Calculated properties

rock-salt BaTe (Fm-3m), Te vacancy by r2SCAN+rVV10 with HSE06 band edges (remark: further charges may be stable) → number of unpaired spins in charge state +2 0.00, number of unpaired spins in charge state +1 1, number of unpaired spins in charge state 0 0.00
HfZrO4 (P21), Na on Zr's site by r2SCAN with HSE06 band edges → number of unpaired spins in charge state 0 1, number of unpaired spins in charge state -1 0.00, number of unpaired spins in charge state -2 1, number of unpaired spins in charge state -3 0.00
AgAlGe2O6 (C2/c), vacant germanium site by r2SCAN with HSE06 band edges (remark: further charges may be stable) → number of unpaired spins in charge state +1 1, number of unpaired spins in charge state 0 0.00, number of unpaired spins in charge state -2 0.00, number of unpaired spins in charge state -3 1
MgO, zinc atom occupying a magnesium lattice site by r2SCAN with HSE06 band edges → number of unpaired spins in charge state +1 1, number of unpaired spins in charge state 0 0.00
CsGaSe3 (P21/c), interstitial hydrogen by r2SCAN+rVV10 with HSE06 band edges → number of unpaired spins in charge state +1 0.00, number of unpaired spins in charge state 0 1, number of unpaired spins in charge state -1 0.00
corundum (Al2O3), vanadium atom occupying an aluminum lattice site by r2SCAN with HSE06 band edges → number of unpaired spins in charge state +2 0.00, number of unpaired spins in charge state +1 1, number of unpaired spins in charge state 0 2, number of unpaired spins in charge state -1 3
weberite-type La3TaO7 (Cmcm), La vacancy, site 4a at 0 0 0 by r2SCAN with HSE06 band edges (remark: By its imaginary polar vibration the perfect crystal would distort at 0 K, and these numbers are for the undistorted form) → number of unpaired spins in charge state +3 0.00, number of unpaired spins in charge state +2 1, number of unpaired spins in charge state +1 0.00, number of unpaired spins in charge state 0 1, number of unpaired spins in charge state -1 0.00, number of unpaired spins in charge state -3 0.00
VOF3 (P21/c), oxygen antisite on the fluorine site, site 4e at 0.15 0.64 0.05 by r2SCAN+rVV10 with HSE06 band edges → number of unpaired spins in charge state +2 1, number of unpaired spins in charge state +1 0.00, number of unpaired spins in charge state 0 1, number of unpaired spins in charge state -1 0.00
CaFe2O4-type CaCo2O4, interstitial hydrogen by r2SCAN with HSE06 band edges → number of unpaired spins in charge state +1 0.00, number of unpaired spins in charge state 0 1
phenacite-type Ge3N4, gallium atom occupying a germanium lattice site by r2SCAN with HSE06 band edges (remark: further charges may be stable) → number of unpaired spins in charge state 0 1, number of unpaired spins in charge state -1 0.00
ordered GaAs0.25P0.75 (P-43m), europium atom occupying a gallium lattice site by r2SCAN with HSE06 band edges → number of unpaired spins in charge state 0 6, number of unpaired spins in charge state -1 7
Ca2Ta2O7 (C2/m), tungsten atom occupying a tantalum lattice site by r2SCAN with HSE06 band edges → number of unpaired spins in charge state +1 0.00, number of unpaired spins in charge state 0 1, number of unpaired spins in charge state -1 0.00, number of unpaired spins in charge state -2 1
Ga3AlP4 (I-42m), O on P's site by r2SCAN with HSE06 band edges → number of unpaired spins in charge state +1 0.00, number of unpaired spins in charge state 0 1, number of unpaired spins in charge state -1 0.00
orthorhombic perovskite PbZrO3 (Pbam), vacant lead site, site 4h at 0.19 0.12 0.5 by r2SCAN with HSE06 band edges (remark: further charges may be stable; The perfect crystal gains by a distortion that a defect or a carrier set off in another calculation, so it is probably unstable at 0 K, and these numbers are for the undistorted form) → number of unpaired spins in charge state -1 1, number of unpaired spins in charge state -2 0.00
BeAl2SiN4 (I-42m), vacant silicon site by r2SCAN with HSE06 band edges → number of unpaired spins in charge state -3 1, number of unpaired spins in charge state -4 0.00
LiSi2N3 (Cmc21), vacant silicon site by r2SCAN with HSE06 band edges → number of unpaired spins in charge state -3 1, number of unpaired spins in charge state -4 0.00
KMgP3O9 (P-6c2), Li on Mg's site by r2SCAN with HSE06 band edges (remark: further charges may be stable) → number of unpaired spins in charge state 0 1, number of unpaired spins in charge state -1 0.00
InVO4-V, vacant indium site by r2SCAN with HSE06 band edges → number of unpaired spins in charge state +3 0.00, number of unpaired spins in charge state +2 1, number of unpaired spins in charge state +1 2, number of unpaired spins in charge state -3 0.00
BaAlNbO5 (C2/c), titanium atom occupying a niobium lattice site by r2SCAN with HSE06 band edges (remark: further charges may be stable) → number of unpaired spins in charge state +2 1, number of unpaired spins in charge state +1 0.00, number of unpaired spins in charge state -1 0.00
Si5O(PO4)6 (R-3), interstitial copper by r2SCAN with HSE06 band edges → number of unpaired spins in charge state +2 1, number of unpaired spins in charge state +1 0.00, number of unpaired spins in charge state -1 0.00